Crystal; Space group; Functional; Result
Bi3As (bismuth arsenide); No. 25; r2SCAN+rVV10; "V_zz at the As nucleus 4.29 ×10²¹ V/m²; η_Q(As) 0.54; magnitude of C_Q(As) 32.3 MHz; highest-frequency As NQR line 16.9 MHz"
Ba3Cu3Sc4O12 (barium copper scandium oxide); No. 140; r2SCAN+U; "V_zz at the Sc nucleus 0.95 ×10²¹ V/m²; η_Q(Sc) 0.69; magnitude of C_Q(Sc) 5.04 MHz; highest-frequency Sc NQR line 1.03 MHz"